crystal	symmetry	method	critical tensile strain ε_c at peak stress [%]	ideal tensile strength along the c axis [GPa]
UPd2Al3	P6/mmm	r2SCAN	24	24.33